TlSbSe2 (C2/c); r²SCAN+rVV10; magnetic moment 0.0 Bohr magnetons per atom
FeIrRhGe (F-43m); PBEsol; magnetic moment 0.9 Bohr magnetons per atom
ε-titanium monoxide; r²SCAN+U; magnetic moment 0.0 Bohr magnetons per atom
ScNi2Si2 (I4/mmm); r2SCAN; magnetic moment 0.0 Bohr magnetons per atom
K2LiGdH6 (Fm-3m, No. 225); r2SCAN; magnetic moment 0.0 Bohr magnetons per atom
NbCo3NiAg (R3m, No. 160), pressurized to 6 GPa; PBEsol; magnetic moment 0.4 Bohr magnetons per atom
nickel monoboride (NiB) (Cmcm, No. 63); r²SCAN+rVV10; magnetic moment 0.0 Bohr magnetons per atom
Cs2LuGaO4 (Cc, No. 9); r2SCAN; magnetic moment 0.0 Bohr magnetons per atom
Zr8Fe2Zn (C2/m, No. 12); r2SCAN; magnetic moment 0.0 Bohr magnetons per atom
LiCuMgF6 (P42nm, No. 102); r2SCAN; magnetic moment 0.0 Bohr magnetons per atom
Zr3AlO (Pm-3m, No. 221); PBEsol; magnetic moment 0.0 Bohr magnetons per atom
YCo5P2 (Immm, No. 71); r2SCAN; magnetic moment 0.0 Bohr magnetons per atom